Sr$_2$Cu$_2$CmRuO$_9$ (P3m1, No. 156) was studied in r²SCAN, where its DFT+SOC formation energy equals -1.926 eV/atom and its total DOS at the Fermi energy calculated with SOC equals 0.10 per eV per atom.
Eu4CmS5 (I4/mmm) was studied in r²SCAN, where its DFT+SOC formation energy equals -2.378 eV/atom and its total DOS at the Fermi energy calculated with SOC equals 0.37 per eV per atom.